Calculated properties

NbNi₄Ru (F4̄3m, no. 216) / DFT (r2SCAN) / E above hull: 27 meV/atom / atomization energy per atom: 5.38 eV/atom / total density of states (TDOS) at E_F: 1.13 per eV per atom / unenhanced Sommerfeld coefficient γ: 15.96 mJ/(mol K²) / density ρ: 9.87 g cm⁻³
Ni₅Pd₄Pt (P4/mmm, no. 123) / DFT (r2SCAN) / E above hull: 49 meV/atom / atomization energy per atom: 4.53 eV/atom / total density of states (TDOS) at E_F: 1.24 per eV per atom / unenhanced Sommerfeld coefficient γ: 29.1 mJ/(mol K²) / density ρ: 11.72 g cm⁻³ / E_form (SOC): 0.003 eV/atom
Sc₃Rh₂PtGa₃ (P6̄2m, no. 189) / DFT (r2SCAN) / E above hull: 47 meV/atom / atomization energy per atom: 5.10 eV/atom / total density of states (TDOS) at E_F: 0.64 per eV per atom / unenhanced Sommerfeld coefficient γ: 13.68 mJ/(mol K²) / density ρ: 8.10 g cm⁻³ / E_form (SOC): -0.967 eV/atom
Ti₂Ni₃In₂ (R3̄m, no. 166) / DFT (r2SCAN) / E above hull: 71 meV/atom / atomization energy per atom: 4.34 eV/atom / total density of states (TDOS) at E_F: 0.42 per eV per atom / unenhanced Sommerfeld coefficient γ: 6.93 mJ/(mol K²) / density ρ: 7.59 g cm⁻³